DyPt2In in P63/mmc | DFT-PBE | atomic volume: 20.6 Å3/atom
Be3HgTe4 in P-43m | PET-OMAD-S (machine-learned potential) | Voigt–Reuss–Hill shear modulus: 26.23 GPa | Hill-averaged Young's modulus: 67.82 GPa | maximum zone-centre vibrational frequency of the computational cell: 465.9 1/cm | energy relative to the composition-weighted average of HgTe and BeTe in their F-43m forms: 51.77 meV atom⁻¹ | ν_VRH: 0.292 | isotropic aggregate V_P: 3.819 km s⁻¹
Ga2AlAs2Sb in I-4m2 | PET-OMAD-S (machine-learned potential) | Voigt–Reuss–Hill shear modulus: 33.08 GPa | Hill-averaged Young's modulus: 83.42 GPa | elastic stiffness c11: 108.0 GPa | elastic stiffness c12: 24.04 GPa | elastic stiffness c13: 43.60 GPa | elastic stiffness c33: 84.65 GPa
indium vanadate-III | DFT-r2SCAN | high-frequency dielectric constant ε_∞ (r2SCAN): 3.89
VCo6Be16 in Fd-3m | DFT-r2SCAN | bulk modulus K: 143 GPa
Hg2BeSTe2 in Imm2 | TASK | directionally averaged hole effective mass (harmonic mean): 0.165 m_0
brucite MgH2O2 in P-3m1, sheet, 3 layers | PBE+D3(BJ) | energy of cleavage: 0.62 J/m2
boron nitride, silicon atom occupying a nitrogen lattice site in a sheet, sublattice concentration 1/16 | PBE+D3 (remark: doubtful) | valence band maximum below the vacuum level: 5.29 eV